First-principles data

| crystal | space group | functional | result |
|---|---|---|---|
| B1 RbCl | - | MACE-MPA-0 (machine-learned potential) | conventional cell volume 296.1 Å³; number of formula units Z 4 |
| ordered Hg0.5Cd0.5Se0.5Te0.5 | Pmm2 | MACE-MPA-0+D3(BJ) (machine-learned potential) | volume of the conventional unit cell (4 atoms) 128.7 Å³; volume per atom 32.16 Å³ |
| hexagonal GaP | - | LDA | conventional cell volume (4 atoms) 78.53 Å³ |
| CoF3 | Pm-3m | PBE | volume of the conventional unit cell (4 atoms) 56.16 Å³ |
| Ti2Ru4IrAl3 | P4mm | PBEsol | unit cell volume (Z = 1) 136.6 Å³; volume per atom 13.66 Å³ |
| Ga5PAs2Sb2 | R3m | PET-OMat-S (machine-learned potential) | unit cell volume (hexagonal axes) 769.9 Å³; number of atoms in the cell 30 |
| YAuZn2Ge | I4mm | r2SCAN | volume of the unit cell 187.0 Å³; number of formula units Z 2 |
| LaAl3C3 | R3m | r2SCAN | conventional cell volume (hexagonal axes) 285.0 Å³; number of atoms in the cell 21 |
| SnSi4C3Ge2 | Cm | HSE06 | volume of the conventional unit cell 298.3 Å³; number of atoms in the cell 20 |
| AuSi2 | I4/mmm | PBEsol | volume of the conventional unit cell (6 atoms) 99.44 Å³ |
| ordered In0.5Al0.25Ga0.25As0.25Sb0.75 | Amm2 | MACE-MPA-0 (machine-learned potential) | cell volume V 503.0 Å³; number of atoms in the cell 16 |
| TmFe2In | Fm-3m | PBEsol | unit cell volume (16 atoms) 260.0 Å³ |